Computed values

1. CsNb₉S₁₈ (P6̄m2): DFT (PBEsol) unit cell volume 761.3 Å³, number of formula units Z 1, volume per atom 27.19 Å³
2. ScIrSbTe₅ (C2/m): r2SCAN+rVV10 unit-cell volume 2765 Å³, number of formula units Z 12, volume per atom 28.80 Å³
3. TiTa3 (Cmcm): r2SCAN meta-GGA unit-cell volume (16 atoms) 284.5 Å³, volume per atom 17.78 Å³
4. CoFe₇B₄ (Amm2): PET-OMat-S (machine-learned potential) unit-cell volume 215.7 Å³, number of formula units Z 2, volume per atom 8.987 Å³
5. Fe3Co8Pd2 (C2/m): SevenNet-0 (machine-learned potential) conventional cell volume (Z = 2) 305.5 Å³
6. RbInZr₂O₆ (I4̄2m): revPBE conventional cell volume (Z = 2) 281.1 Å³, volume per atom 14.05 Å³
7. ordered CdTe₀.₅Se₀.₅ (Cmmm): r2SCAN+rVV10 conventional cell volume 529.1 Å³, number of atoms in the cell 16
8. HfSnS₄ (Cm): DFT (PBEsol) cell volume (Z = 4) 605.8 Å³, volume per atom 25.24 Å³
9. CoPt3Cu4 (P-1): EAM (force field) unit-cell volume 98.90 Å³, number of formula units Z 1
10. Nd2BiO (P4/nmm): r2SCAN meta-GGA conventional cell volume 199.8 Å³, number of formula units Z 2
11. Sc₅MgCo₄ (P4/mmm): r2SCAN meta-GGA unit-cell volume (10 atoms) 172.3 Å³
12. Ta₂O₄(CO₃) (C2/c): r2SCAN+rVV10 unit cell volume (Z = 4) 444.0 Å³